Computed values

Task: estimate the GGA-PBEsol result for Sc2Ni4AlSi3 in P-4m2 (+1.12% shear strain between [110] and [001]).
Answer: electronic DOS in a window of about ±0.2 eV centered on the Fermi energy 0.576 states/eV per atom, strain energy 0.369 meV atom⁻¹ and shear stress τ 0.755 GPa

Task: estimate the GGA-PBEsol result for the (110) surface of tetragonal Rh5Zn4Si (rhodium zinc silicide) in P4/mmm (4.2 Å thick film) (remark: doubtful).
Answer: electronic DOS in a window of about ±0.2 eV centered on the Fermi energy 1.153 states/eV per atom